DFT results

We ran DFT (r2SCAN) on CsSbP₂O₇ (space group P1, No. 1) and found that its total spin moment is 0.00 μB/formula unit.
We ran r²SCAN+U on LiNiNbO₄ (lithium nickel niobium oxide) (space group P4₁22, No. 91) and found that its total spin moment is 0.00 μB/formula unit.
When SrAgCoF₆ (strontium silver cobalt fluoride) (space group Cc, No. 9) is calculated with PBE+U (remark: another spin order may be lower), the net magnetic moment is 4.00 μB per formula unit.
We ran r²SCAN+U+rVV10 on Rb₂CuVCl₆ (rubidium copper vanadium chloride) (space group P3̄m1, No. 164) and found that its magnetic moment per formula unit is 2.0 μB.
When the Au-Zn compound Au₄Zn (space group Imma, No. 74) is calculated with DFT (r2SCAN), the magnetic moment is 0.00 μB/formula unit.
We ran r²SCAN+rVV10 on Os₂NBr₈ (space group P1̄, No. 2) and found that its total magnetic moment is 0.00 μB/formula unit.
We ran DFT (r2SCAN) on PbInSeBr (space group R3m, No. 160) and found that its total magnetic moment is 0.00 μB/formula unit.
When the Ta-Mn-Pt compound TaMnPt₂ (space group I4/mmm, No. 139) is calculated with DFT (PBEsol) (remark: other calculations of this phase find no net moment), the magnetic moment is 2.70 μB per formula unit.
We ran DFT (r2SCAN) on GaBO₃ (space group P6₃22, No. 182) and found that its total magnetic moment is 0.00 μB per formula unit.
We ran DFT (PBE) on Chevrel-phase LaMo₆Se₈ and found that its magnetic moment is 0.00 μB per formula unit.
We ran DFT (r2SCAN) on H-phase Ti₂CS and found that its total spin moment is 0.00 μB/formula unit.
When Co6Pd2Sn3Sb (space group Pmm2) is calculated with hybrid DFT (HSE06) (remark: another spin order may be lower), the total magnetic moment per formula unit is 10.06 μB.
We ran DFT (PBE) on the Fe-Pt-Ni compound Fe₂Pt₂Ni₃ (space group I4/mmm, No. 139) (remark: another spin order may be lower) and found that its M_tot per f.u. is 8.04 μ_B.
We ran r²SCAN+rVV10 on LiSc₂O₂N (space group P3̄m1, No. 164) and found that its total spin moment per formula unit is 0.00 μB.
When HfTe₃ (hafnium telluride) (space group P2₁/m, No. 11) is calculated with optB86b-vdW, the net moment per formula unit is 0.00 μB.
We ran r²SCAN+rVV10 on Tl₃SbS₃ (space group R3m, No. 160) and found that its total magnetic moment is 0.00 μB/formula unit.